DFT results

Compound & Space group & Functional & Remark & Result \\
\hline
In₃GaN₄ & Pm & GFN1-xTB (tight binding) & - & conventional cell volume 128.9 Å³; number of formula units Z 1 \\
Y₂NiPdAl₄ & Amm2 & r2SCAN meta-GGA & - & conventional cell volume (Z = 2) 295.4 Å³ \\
SbI2 & C2/m & PET-OMAD-S+D3(BJ) (machine-learned potential) & - & unit cell volume 419.9 Å³; number of atoms in the cell 12 \\
GdPdGa & P-62m & MACE-MPA-0 (machine-learned potential) & - & cell volume V (Z = 3) 184.6 Å³; volume per atom 20.52 Å³ \\
PbZnO₂ & P-3m1 & r2SCAN meta-GGA & - & cell volume (24 atoms) 437.5 Å³; volume per atom 18.23 Å³ \\
BiScO3 & R3c & DFT (PBE) & - & unit cell volume (hexagonal axes) 423.5 Å³; number of atoms in the cell 30; volume per atom 14.12 Å³ \\
BaCa₂MgO & P4/mmm & DFT-LDA & - & cell volume (5 atoms) 127.6 Å³ \\
RbKAuP & P2₁/m & PBEsol+D3(BJ) & - & volume of the conventional unit cell 213.0 Å³; number of atoms in the cell 8 \\
La₄FeSb₂S₁₀ & Pbcm & r2SCAN meta-GGA & - & cell volume 1549 Å³; number of formula units Z 4 \\
AlSn & Pm-3m & PBE+D3(BJ) & - & unit cell volume (Z = 1) 43.32 Å³; volume per atom 21.66 Å³ \\
cubic perovskite CsCdBr₃ & Pm-3m & PBE+D3(BJ) & - & volume of the unit cell (Z = 1) 170.3 Å³; volume per atom 34.06 Å³ \\
La₄BiTe₃ & Cmmm & HSE12s & - & unit-cell volume (Z = 2) 551.5 Å³ \\
Cs₂CuF₆ & Fm-3m & DFT (PBE) & - & cell volume (36 atoms) 764.3 Å³ \\
CuSn₂ & Fm-3m & SevenNet-0 (machine-learned potential) & - & cell volume V (Z = 4) 278.7 Å³; volume per atom 23.22 Å³ \\
K₂AuAl₃Te₆ & C2/c & r2SCAN meta-GGA & - & volume of the conventional unit cell 3266 Å³; number of atoms in the cell 96 \\
GdGaAl3 & Fmm2 & r2SCAN meta-GGA & - & unit cell volume 389.2 Å³; number of atoms in the cell 20 \\
PmAlO₃ & I4/mcm & r2SCAN meta-GGA & - & unit cell volume (20 atoms) 208.6 Å³ \\
Pt₂Ni & Cmcm & DFT (PBEsol) & - & unit-cell volume (12 atoms) 163.8 Å³; volume per atom 13.65 Å³ \\
Sr₃Ca₃Au₂Hg₂ & Amm2 & PET-OMAD-S (machine-learned potential) & - & unit cell volume 606.5 Å³; number of formula units Z 2; volume per atom 30.32 Å³ \\
Pt₂Co₄NiIr₃Al₁₀ & Cm & r2SCAN meta-GGA & doubtful & cell volume 514.1 Å³; number of atoms in the cell 40 \\
LaBO3 & Pnma & r2SCAN+rVV10 & - & unit cell volume (20 atoms) 244.8 Å³; volume per atom 12.24 Å³ \\
YB & Cmcm & HSE06 hybrid DFT & - & volume of the unit cell 147.1 Å³; number of atoms in the cell 8 \\
In2GaAl3N6 & Cm & DFT (PBEsol) & - & cell volume 291.2 Å³; number of atoms in the cell 24 \\
hcp Co & P6₃/mmc & DFT (PBEsol) & - & unit cell volume (2 atoms) 20.65 Å³ \\